{"compound": "Mo3Ni2Si10", "space_group": "No. 139", "method": "LAK", "cell volume V (Z = 2) [Å³]": 439.4}
{"compound": "As4GeMg2Si", "space_group": "No. 82", "method": "MS1", "unit-cell volume [Å³]": 389.1, "number of formula units Z": 2}
{"compound": "SrRhO6Br", "space_group": "P312", "method": "HSE06", "conventional cell volume (9 atoms) [Å³]": 118.5, "volume per atom [Å³]": 13.16}
{"compound": "InLaAg2", "space_group": "Fm-3m", "method": "HSE06", "unit cell volume (Z = 4) [Å³]": 376.9}
{"compound": "GaSbSr", "space_group": "No. 156", "method": "revTPSS", "unit cell volume [Å³]": 86.93, "number of formula units Z": 1}
{"compound": "CoCsS2", "space_group": "No. 71", "method": "r2SCAN", "unit cell volume (Z = 4) [Å³]": 470.5}
{"compound": "SrTl2O2", "space_group": "R-3m", "method": "rVV10", "unit cell volume (hexagonal axes) [Å³]": 320.3, "number of formula units Z": 3}
{"compound": "AlGa2N4Sc", "space_group": "No. 111", "method": "PBE", "volume of the unit cell (8 atoms) [Å³]": 97.51, "volume per atom [Å³]": 12.19}
{"compound": "Se6TaTi2", "space_group": "No. 12", "method": "rVV10", "unit-cell volume (18 atoms) [Å³]": 408.3, "volume per atom [Å³]": 22.69}
{"compound": "Ga6Np", "space_group": "No. 123", "method": "LDA", "cell volume V (Z = 1) [Å³]": 192.0, "volume per atom [Å³]": 27.43}
{"compound": "KS9", "space_group": "No. 5", "method": "PBEsol", "unit-cell volume [Å³]": 1218, "number of formula units Z": 4, "volume per atom [Å³]": 30.44}
{"compound": "S3Sc2Y", "space_group": "No. 164", "method": "PBEsol", "unit cell volume (Z = 1) [Å³]": 108.8, "volume per atom [Å³]": 18.13}
{"compound": "B1 CdSe", "method": "MACE-MPA-0 (machine-learned potential)", "volume of the unit cell [Å³]": 189.3, "number of formula units Z": 4}
{"compound": "MnPRb", "space_group": "No. 129", "method": "LDA", "remark": "doubtful: this method may have relaxed the cell to another structure than the given one", "unit cell volume [Å³]": 151.3, "number of atoms in the cell": 6}
{"compound": "Au6CdPd", "space_group": "No. 139", "method": "r2SCAN", "unit cell volume (16 atoms) [Å³]": 278.2}
{"compound": "MgO6V2", "space_group": "No. 225", "method": "PET-MAD-S 1.6+D3(BJ) (machine-learned potential)", "volume of the unit cell [Å³]": 394.9, "number of formula units Z": 4}